Computed values

Calculations on Ni5Ge (C2/m) with SevenNet-l3i5 (machine-learned potential) yield a volume of the unit cell (12 atoms) of 134.7 Å³.